Simulation summary

GGA-PBE gives wurtzite aluminium phosphide a unit-cell volume (4 atoms) of 83.48 Å³ and a volume per atom of 20.87 Å³. r²SCAN gives Fe4As5Se3 [P1] a unit-cell volume (Z = 1) of 191.6 Å³. r²SCAN predicts that GdN (gadolinium mononitride) [Fm-3m, no. 225] has a unit-cell volume of 123.0 Å³ and a number of atoms in the cell of 8. SevenNet-l3i5 (machine-learned potential) predicts that VFeCoGa [F-43m] has a unit-cell volume of 189.5 Å³ and a number of atoms in the cell of 16. PET-OMAD-S (machine-learned potential) gives In4Al2P3As3 [Pmm2, no. 25] a unit-cell volume (Z = 1) of 299.1 Å³. r²SCAN+U predicts that SrCa7Mn8O21 [P1, no. 1] has a unit-cell volume (37 atoms) of 437.7 Å³. r²SCAN gives CaRuH3 [Pm-3m, no. 221] a unit-cell volume (5 atoms) of 47.35 Å³. r²SCAN gives La8PdPt5 [I-4, no. 82] a unit-cell volume (Z = 2) of 768.0 Å³. GGA-PBE predicts that W2MoSi6 [Immm, no. 71] has a unit-cell volume (Z = 2) of 245.6 Å³ and a volume per atom of 13.64 Å³. GGA-PBEsol predicts that L12 ScPd3 has a unit-cell volume of 61.29 Å³ and a number of formula units Z of 1. r²SCAN predicts that MoBeP [Pnma, no. 62] has a unit-cell volume of 141.8 Å³ and a number of atoms in the cell of 12. HSE gives lonsdaleite silicon a unit-cell volume of 80.14 Å³ and a number of atoms in the cell of 4. HSE gives ordered TlAs0.5P0.5 [I-42d, no. 122] a unit-cell volume of 461.6 Å³ and a number of atoms in the cell of 16. r²SCAN+rVV10 gives ordered Cs2Sn0.5Si0.5P2 [C2, no. 5] a unit-cell volume (20 atoms) of 683.4 Å³ and a volume per atom of 34.17 Å³. r²SCAN+U gives Tl5Ni2Cl9 [C2/m, no. 12] a unit-cell volume of 869.1 Å³, a number of formula units Z of 2 and a volume per atom of 27.16 Å³. r²SCAN gives ScV2Al20 [Fd-3m, no. 227] a unit-cell volume (Z = 8) of 2938 Å³ and a volume per atom of 15.97 Å³. GGA-PBEsol predicts that Sc3AlN4 [Pm-3m] has a unit-cell volume of 84.53 Å³, a number of formula units Z of 1 and a volume per atom of 10.57 Å³. LDA predicts that wurtzite indium(III) phosphide has a unit-cell volume of 99.56 Å³, a number of atoms in the cell of 4 and a volume per atom of 24.89 Å³. r²SCAN+rVV10 predicts that Cu3TaTe4 (copper tantalum telluride) [P-43m, no. 215] has a unit-cell volume (8 atoms) of 205.4 Å³. PET-OMat-S+D3(BJ) (machine-learned potential) predicts that GeAsSe [Pnna, no. 52] has a unit-cell volume (Z = 8) of 606.4 Å³. r²SCAN predicts that Nb2Au [I4/mmm, no. 139] has a unit-cell volume (Z = 2) of 107.6 Å³ and a volume per atom of 17.93 Å³. r²SCAN predicts that Nb6Sn5 [Immm, no. 71] has a unit-cell volume (44 atoms) of 885.3 Å³. r²SCAN+rVV10 predicts that EuMn2Sb2 [P-3m1] has a unit-cell volume (5 atoms) of 133.5 Å³ and a volume per atom of 26.69 Å³. rVV10 gives Pt2Te2Se3S5 [P1] a unit-cell volume of 285.3 Å³, a number of atoms in the cell of 12 and a volume per atom of 23.78 Å³.